layered LiCoO₂ [R-3m, No. 166] by DFT (PBEsol) => min. optical phonon freq. at Γ (imag. as negative) 247.1 cm-1
Cs2CuBr2Cl2 [I4/mmm] by r2SCAN+rVV10 (remark: the magnetic order is undecided) => highest magnetic moment on any atom 0.55 Bohr magnetons, saturation magnetic polarisation J_s 0.05 T, abs(P(E_F)) 100 %, magnetic energy difference ΔE = E_other − E_FM (lowest-energy other order) 0.0 meV per magnetic atom
LiBa₂LaPb₂ [P-4m2, No. 115] by DFT (PBE) => formation energy per atom -0.54 eV per atom
LaRhTe [R3m, No. 160] by r2SCAN meta-GGA => magnetization M 0.00 Bohr magnetons per atom